Simulation summary

Nb1 O3 Rb1 (Pm-3m) by r2SCANh -> magnetic moment per formula unit 0.00 μB
Fe4 Pd1 (Fmmm) by DFT-r2SCAN -> magnetic moment per formula unit 11.5 μB
Ba2 F18 Na3 Th3 (Im-3m) by r2SCAN+rVV10 -> magnetic moment per formula unit 0.00 μB
LiMg2MnO4 (C2/c) by r2SCAN+U -> magnetic moment per formula unit 4.0 μB
Fe1 Rh2 Se4 (Cm) by DFT-r2SCAN -> magnetic moment per formula unit 0.00 μB
FePS3 (C2/m) by rev-vdW-DF2+U (remark: other calculations of this phase find no net moment) -> magnetic moment per formula unit 4.0 μB
Al1 Pt4 Si1 (P21/m) by DFT-r2SCAN -> magnetic moment per formula unit 0.00 μB
Fe2 Mg1 O4 (C2221) by DFT-r2SCAN -> magnetic moment per formula unit 0.00 μB